Simulation summary

FeZn5 in Cm | DFT (r2SCAN) | volume of the unit cell (12 atoms) 162.0 Å³
Ag8In2SnPbSb4 in Cmmm | DFT (r2SCAN) | volume of the unit cell 746.4 Å³ | number of atoms in the cell 32
tetragonal Ga1 O2 Te1 Y1 in P4mm, tetragonal | DFT (r2SCAN) | volume of the conventional unit cell 90.67 Å³ | number of atoms in the cell 5 | volume per atom 18.13 Å³
GaAl4As3P2 in R3m | DFT-LDA | cell volume (hexagonal axes) 639.7 Å³ | number of formula units Z 3
CaCoPtO6 in P312 | DFT (r2SCAN) | cell volume 108.3 Å³ | number of formula units Z 1
CuPt-ordered InGaP<sub>2</sub> in R3m, rhombohedral | r2SCANh | unit-cell volume (hexagonal axes, 12 atoms) 274.0 Å³ | volume per atom 22.83 Å³
trigonal Hf1 S6 Sn2 in P-31m, trigonal | MACE-MPA-0+D3(BJ) (machine-learned potential) | volume of the conventional unit cell (9 atoms) 200.6 Å³ | volume per atom 22.29 Å³
monoclinic Br1 Cl2 Cr2 F1 in Pm, monoclinic | r2SCAN+rVV10 | cell volume (Z = 1) 133.9 Å³
orthorhombic Ag2 Pd1 Se1 in Cmcm, orthorhombic | DFT (r2SCAN) | volume of the conventional unit cell 296.8 Å³ | number of atoms in the cell 16
hexagonal B2 Co3 Ta1 in P6/mmm, hexagonal | DFT (r2SCAN) | volume of the conventional unit cell (Z = 1) 57.90 Å³
orthorhombic As2 Pd2 Rb1 in Cmcm, orthorhombic | r2SCAN+rVV10 | cell volume V 486.8 Å³ | number of formula units Z 4
hexagonal Ga1 Ti2 in P-62m, hexagonal | hybrid DFT (HSE06) | volume of the conventional unit cell 98.26 Å³ | number of atoms in the cell 6